Calculated properties

With LDA, we obtain for CoB (Pnma) a total moment μ_tot of 0.00 μB per formula unit. With r2SCAN, we obtain for Ti2Mn4Al3C3 (C2/c) a total moment μ_tot of 0.00 μB per formula unit. With HSE06, we obtain for triclinic CuOsF6 (#2) a total moment μ_tot of 0.00 μB per formula unit. With r2SCAN, we obtain for monoclinic KSrRhO3 (#12) a total moment μ_tot of 0.00 μB per formula unit. With PBE+U, we obtain for Li23Gd6C (Fm-3m) (remark: another spin order may be lower) a total moment μ_tot of 47.55 μB per formula unit. With r²SCAN+rVV10, we obtain for rhombohedral SnTe2S6 (#148) a total moment μ_tot of 0.00 μB per formula unit. With r2SCAN, we obtain for cubic Cs3OCl (#221) a total moment μ_tot of 0.00 μB per formula unit. Calculations on hexagonal Mn4SbAs3 (#187) with PBEsol yield a total moment μ_tot of 11.72 μB per formula unit. Calculations on V3CN (Cmcm) with r2SCAN yield a total moment μ_tot of 0.00 μB per formula unit. Calculations on monoclinic LiPu4O12 (#12) with r2SCAN yield a total moment μ_tot of 9.00 μB per formula unit. Calculations on tetragonal BaSiC (#129) with r²SCAN+rVV10 yield a total moment μ_tot of 0.00 μB per formula unit. Calculations on monoclinic Hg2Ge2AsP3 (#5) with r²SCAN+rVV10 yield a total moment μ_tot of 0.00 μB per formula unit. With r2SCAN, we obtain for rock-salt ZrC (Fm-3m) a total moment μ_tot of 0.00 μB per formula unit. Calculations on FeGa (P4/mmm) with r2SCAN yield a total moment μ_tot of 0.00 μB per formula unit. With PBEsol, we obtain for tetragonal LiMgPS4 (#82) a total moment μ_tot of 0.00 μB per formula unit. Calculations on cubic VTe2 (#205) with r2SCAN yield a total moment μ_tot of 3.0 μB per formula unit. Calculations on rhombohedral MgGdPd4In2 (#166) with LDA (VWN) (remark: another spin order may be lower) yield a total moment μ_tot of 7.06 μB per formula unit. Calculations on W3Mo4Mn (Im-3m) with r2SCAN yield a total moment μ_tot of 2.45 μB per formula unit. With r2SCAN, we obtain for monoclinic Cu2RuO3 (#12) a total moment μ_tot of 0.00 μB per formula unit. Calculations on hexagonal Co4NiCu (#174) with PBEsol yield a total moment μ_tot of 7.15 μB per formula unit. With HSE06, we obtain for BaVS3 (P63/mmc) a total moment μ_tot of 1.0 μB per formula unit. With PBEsol, we obtain for tetragonal SnPtNi6 (#123) (remark: another spin order may be lower) a total moment μ_tot of 1.86 μB per formula unit. Calculations on MnP-type RhSb with r²SCAN+rVV10 yield a total moment μ_tot of 0.00 μB per formula unit. With r2SCAN, we obtain for monoclinic K2V6O13 (#12) (remark: another spin order may be lower) a total moment μ_tot of 6.01 μB per formula unit. Calculations on cubic Ca2Ru2O7 (#227) with r2SCAN yield a total moment μ_tot of 0.00 μB per formula unit. Calculations on rhombohedral PtPdNi2 (#166) with WC (remark: another spin order may be lower) yield a total moment μ_tot of 2.03 μB per formula unit. Calculations on CsTbS2 (P63/mmc) with rMS-RPBEl (remark: other calculations of this phase find no net moment) yield a total moment μ_tot of 6.0 μB per formula unit. With r2SCAN, we obtain for orthorhombic ScMg2Al (#47) a total moment μ_tot of 0.00 μB per formula unit. With r²SCAN+U, we obtain for FePO4-II a total moment μ_tot of 0.00 μB per formula unit. With r2SCAN, we obtain for Mn2Ni9Sn (P4/mmm) a total moment μ_tot of 11.90 μB per formula unit. Calculations on MgBe2O3 (Imm2) with HSE06 yield a total moment μ_tot of 0.00 μB per formula unit. With HSEsol, we obtain for zinc-blende AlP (F-43m) a total moment μ_tot of 0.00 μB per formula unit.